DFT results

formula	symmetry	case	theory	remark	result
Rb2Sc2As2S	I4/mmm	-	PET-MAD-S 1.6 (machine-learned potential)	-	average volume per atom 29 Å³/atom
monoclinic ordered AgIn0.5Ga0.5TeSe	C2, No. 5	(1 1 -1) slab, terminated by Ag over Se, from the bulk band edges	r²SCAN+rVV10	-	surface ionisation energy 5.3 eV
TiAgZn6	P4/mmm	-	DFT-r2SCAN	-	magnetisation μ0M 0.026 T; spin polarization at EF -10 %
orthorhombic Nb2HfC3	Immm, No. 71	-	DFT-r2SCAN	-	electronic density of states at the Fermi level N(EF) 0.29 per eV per atom
Nb3Os on AlGaSb2(110)	-	-	DFT-r2SCAN	-	energy per unit interface area 0.81 J m-2
Ca2InAl	Amm2	-	DFT-r2SCAN	-	optical reflectivity R at 450 nm 56 %; optical reflectivity R at 550 nm 57 %; optical reflectivity R at 633 nm 62 %; optical reflectivity R at 650 nm 63 %
cubic RuZrLiP	F-43m, No. 216	-	DFT-r2SCAN	-	harmonic mean of the directional hole effective masses 0.637 m_e
Nb3BAs	Cmcm	-	DFT-r2SCAN	-	mean atoms-in-molecules (AIM) charge on Nb 1.01 e; mean atoms-in-molecules (AIM) charge on B -1.63 e; mean atoms-in-molecules (AIM) charge on As -1.41 e
tetragonal PuBaK2F8	I-4m2, No. 119	-	r²SCAN+U	-	electric field gradient Vzz at Ba -4.66 ×10²¹ V/m²; EFG asymmetry parameter η at the Ba site 0.48; abs(CQ) for Ba 26.6 MHz; highest NQR transition frequency for Ba 13.8 MHz; electric field gradient Vzz at F 5.22 ×10²¹ V/m²; EFG asymmetry parameter η at the F site 0.04
tetragonal Ca2Ba2OSe2F2	I4/mmm, No. 139	-	DFT-r2SCAN	-	energy above the ground-state hull 80 meV per atom; atomization energy per atom 5.10 eV per atom; theoretical density 4.69 g/cc
W3ZrS6Te2	Imm2	-	optB88-vdW	-	density of states within about 0.4 eV of the Fermi energy 0.414 states/eV per atom
V3Mn	R-3m	-	DFT-r2SCAN	-	reflection dip wavelength λ_dip 410 nm; reflectance R(λ_dip) 57 %
orthorhombic SnHfO4	Cmmm, No. 65	-	DFT-HSE06	-	average volume per atom 12 Å³/atom
orthorhombic ordered In0.25Al0.75As	I212121, No. 24	neutral missing As atom (V(As)) (next to 4 Al), periodic cell with 32 atoms	DFT-HSE06	doubtful	net magnetic moment of the simulation cell (spin only) 0.000 Bohr magnetons; highest spin moment of any atom 0.000 Bohr magnetons
orthorhombic ordered Mg0.75Zn0.25O	Pmmm, No. 47	300 K	DFT-r2SCAN	-	lattice contribution to the thermal conductivity 19 W m-1 K-1; isotopically pure lattice thermal conductivity 20 W m-1 K-1; lattice thermal conductivity κL for 100 nm grains 9.7 W m-1 K-1; lattice contribution to the thermal diffusivity 5.7 mm²/s; volumetric heat capacity at constant volume 3.38 MJ/(m³ K); specific-heat-weighted anharmonic phonon linewidth in percent of frequency 1.5
tetragonal NiHo4B14	P4/mnc, No. 128	-	DFT-r2SCAN	-	optical reflectivity R at 450 nm 35 %; optical reflectivity R at 550 nm 46 %; optical reflectivity R at 633 nm 47 %; optical reflectivity R at 650 nm 48 %